First-principles data

HSE06 with spin-orbit coupling predicts that PbHg2Te4 [I-4] has a band gap by HSE06 with spin-orbit coupling of 0.00 eV and a topological band gap by HSE06 of 0.00 eV.